Calculated properties

Ag8OF3 (space group P-3m1) was studied in BLYP, where its volume of the conventional unit cell equals 195.3 Å³ and its number of formula units Z equals 1.

MoRu (space group P4/mmm) was studied in PBE, where its volume of the conventional unit cell equals 29.61 Å³ and its number of atoms in the cell equals 2.

Within PET-OMat-S (machine-learned potential), CuCoHf2 (space group Fm-3m) is found to have a volume of the conventional unit cell (16 atoms) of 259.7 Å³.

Mn3Rh13 (space group Amm2) was studied in r²SCAN, where its volume of the conventional unit cell (32 atoms) equals 439.4 Å³.